First-principles data

With r²SCAN, we obtain for Ba₂GeO₃ [P2₁3] a magnetic moment of 0.00 μB/formula unit. Calculations on Mg₃Ti₂B₁₀ [P6/mmm] with PBE yield a magnetic moment of 0.00 μB/formula unit. With PBE, we obtain for ScNbBO [Pmmn] a magnetic moment of 0.00 μB/formula unit. With PBE+U, we obtain for RbK₂VO₃ [P2₁3] a magnetic moment of 0.00 μB/formula unit. Calculations on Na4CuCoF8 [I4/mcm] with r²SCAN yield a magnetic moment of 0.00 μB/formula unit. Calculations on K₂HfOsO₆ [Fm-3m] with r²SCAN yield a magnetic moment of 0.00 μB/formula unit. Calculations on 2H-WS2 [P63/mmc] with rev-vdW-DF2 yield a magnetic moment of 0.00 μB/formula unit. With r²SCAN, we obtain for titanium diphosphide [C2/m] a magnetic moment of 0.00 μB/formula unit. With r²SCAN, we obtain for YScSe₃ [Cmcm] a magnetic moment of 0.00 μB/formula unit. With r2SCAN+rVV10, we obtain for vysotskite (palladium sulfide) [P4₂/m] a magnetic moment of 0.00 μB/formula unit. Calculations on YMnFeO5 [Pbam] with r2SCAN+U yield a magnetic moment of 2.0 μB/formula unit. With r²SCAN, we obtain for CoNi₃ [R-3m] a magnetic moment of 3.97 μB/formula unit.